DFT results

Ba2Ga2SiO7 [P21], holes by r²SCAN + spin-orbit coupling (remark: The holes are so heavy that they may hop rather than move in bands, which the calculation assumes) → maximum S²σ/τ at 300 K 7.1 ×10¹⁰ W/(m K² s), maximum S²σ/τ at 600 K 6.4 ×10¹⁰ W/(m K² s), maximum S²σ/τ at 900 K 5.4 ×10¹⁰ W/(m K² s)
rhombohedral BaRhCu$_2$ [R3m], (11-20) facet, 8.6 Å thick layer by LDA → WF 3.33 eV
monoclinic LiBaGa$_3$N$_4$ [P2/m], temperature: 300 by Boltzmann equation in the hybrid HSE06 → average κ$_L$ at 300 K (HSE06, BTE) 5.81 W m-1 K-1, smallest principal value of the lattice thermal conductivity tensor at 300 K (HSE06) 2.64 W m-1 K-1, HSE06 anisotropy ratio (max/min) of the lattice thermal conductivity at 300 K 4.1, mean relative phonon linewidth at 300 K (HSE06) 1.5 %, coherence (tunnelling) conductivity normalised to total κ$_L$ at 300 K (HSE06 + BTE) 4.00 %
triclinic CsRe$_3$O$_6$F$_{10}$ [P-1] by r2SCAN → E$_{form}$ -2.29 eV atom⁻¹
KCuTe [P63/mmc] by r²SCAN+rVV10 shifted to the HSE06 gap → calculated optical absorption onset relative to E$_g$ 0.02 eV, direct-transition absorption onset at α = 10 × 10⁴ cm⁻¹ 2.37 eV, optical absorption coefficient for vertical transitions at a wavelength of 589 nm 4.3 per μm, ideal solar cell efficiency for a 0.5 μm thick absorber with direct absorption only 26.8 %
orthorhombic Sc$_2$GaAs [Cmcm] by r2SCAN → average volume per atom 20.4 Å³ per atom
trigonal Pt$_2$S$_3$Te [P3m1], (0001) plane strained biaxially by -1.5% by rVV10 → lowest zone-centre optic mode frequency (negative when imaginary) 32.53 cm^-1
orthorhombic ZnGa$_2$SiN$_4$ [Cmc2$_1$] by r2SCAN → D$_{calc}$ 5.55 g/cm^3, energy relative to competing phases 31 meV atom⁻¹, cohesive energy (E$_{coh}$) 4.65 eV atom⁻¹
Ti3PtN [Pm-3m] by r2SCAN → DOS at the Fermi level (SOC included) 0.50 per eV per atom, atomisation energy per atom including spin-orbit effects 6.12 eV atom⁻¹
monoclinic Sc$_8$SnSiGe$_2$S$_4$ [C2/m] by PBEsol → average volume per atom 19.1 Å³ per atom
monoclinic Zn$_4$Ga$_5$Al$_2$ [C2/m] by r2SCAN → free-carrier plasma energy without interband screening 7.52 eV, lowest principal unscreened plasma frequency 6.36 eV, first (lowest) plasmon energy 13.67 eV, quasi-static Q$_{LSPR}$ (−ε$_1$/ε$_2$) at 633 nm 1.1, opaque-surface solar absorptance α$_{sol}$ 16 %, luminous transmittance of a 10 nm thick film 9 %
TaVO$_5$(010) on a SrF$_2$(111) substrate by r²SCAN+rVV10 with HSE06 band edges → valence band discontinuity ΔE$_v$ (positive if higher in TaVO$_5$) 1.69 eV, conduction band discontinuity ΔE$_c$ (positive if higher in TaVO$_5$) -3.88 eV
rhombohedral RbLuIn$_2$I$_6$ [R3] by PBEsol → lowest zone-centre optic mode frequency (negative when imaginary) 25.20 cm^-1
manganese(II) titanate-I, structure from r2SCAN with a Hubbard U correction by r²SCANh → calculated lowest direct bandgap 3.16 eV
Ti3Al [P63/mmc], at 600 K by r2SCAN (remark: metallic, and in good metals electrons carry most of the heat; by r2SCAN, their part is 14 W/(m K) at 300 K; the lattice part leaves out scattering by electrons, so may be too high) → lattice thermal conductivity along the a axis 7.0 W m-1 K-1, κ$_{ph}$ ∥ b 7.0 W m-1 K-1, lattice part of the thermal conductivity along c 12 W m-1 K-1
tetragonal AgIn$_2$PSe$_2$ [I-4m2], F substitutional on Se (F$_{Se}$), Δμ at the growth limit of lowest defect ΔH$_f$ by r²SCAN+rVV10 with HSE06 band edges → defect formation energy E^f for a mid-gap Fermi level 1.14 eV